Q: What does PBEsol give for LiCuGe (Cmcm)?
A: The density is 5.68 g/cm3 and the total density of states (TDOS) at E_F is 0.25 per eV per atom.

Task: estimate the r²SCAN result for U₅C₂S₂ (R3̄m).
Answer: density 12.78 g/cm3, E_coh per atom 6.18 eV per atom and total density of states (TDOS) at E_F 0.88 per eV per atom

Q: What does r2SCAN+rVV10 give for CsRb3PtH4 (I4mm)?
A: The density is 4.30 g/cm3, the energy relative to competing phases is 48 meV/atom and the E_coh per atom is 2.40 eV per atom.

Q: What does r2SCAN+rVV10 give for CrMoBr₆ (P4₂/m)?
A: The density is 4.48 g/cm3, the energy relative to competing phases is 41 meV/atom and the E_coh per atom is 3.21 eV per atom.

Q: What does r²SCAN give for LiPd₃Al₆ (P3̄m1)?
A: The density is 5.10 g/cm3, the energy relative to competing phases is 14 meV/atom, the E_coh per atom is 4.20 eV per atom and the total density of states (TDOS) at E_F is 0.29 per eV per atom.

Task: estimate the r²SCAN result for LN (Ama2).
Answer: density 1.97 g/cm3 and E_coh per atom 5.92 eV per atom
Experiment gives LiNbO3 (trigonal 3m, R3c) a density of 4.64 g/cm³ (single crystal).

Task: estimate the r²SCAN result for Cs₂BeP₂ (Cmc2₁).
Answer: density 3.86 g/cm3, energy relative to competing phases 53 meV/atom and E_coh per atom 2.92 eV per atom

Q: What does r2SCAN+rVV10 give for 1T-Gd₂CBr₂?
A: The density is 6.62 g/cm3 and the E_coh per atom is 5.31 eV per atom.